Calculated properties

[HSE06] amorphous Sc2O3, O vacancy, mean over sites (remark: this method missed its lab check; a learned potential made the glass; only 2 of 6 sites gave a value): vertical level above valence band (charge -1 to -2) = 5.96 eV, vertical level below conduction band (charge -1 to -2) = -0.34 eV
[HSE06] amorphous Al2MgO4, holes trapped by the film itself, arithmetic mean over sites (remark: this method missed its lab check; a learned potential made the glass): vertical level above valence band (charge +1 to 0) = 2.66 eV, vertical level below conduction band (charge +1 to 0) = 2.52 eV
[HSE06] amorphous La2O3, interstitial carbon, arithmetic mean over sites (remark: this method missed its lab check; a learned potential made the glass): vertical level above valence band (charge +3 to +4) = 1.40 eV, vertical level below conduction band (charge +3 to +4) = 3.37 eV, vertical level above valence band (charge +1 to +2) = 2.34 eV, vertical level below conduction band (charge +1 to +2) = 2.45 eV, vertical level above valence band (charge +1 to 0) = 4.82 eV, vertical level below conduction band (charge +1 to 0) = -0.05 eV
[HSE06] amorphous La2Si2O7, interstitial O, mean over sites (remark: this method missed its lab check; a learned potential made the glass; only 3 of 6 sites gave a value): vertical level above valence band (charge -2 to -1) = 0.29 eV, vertical level below conduction band (charge -2 to -1) = 5.63 eV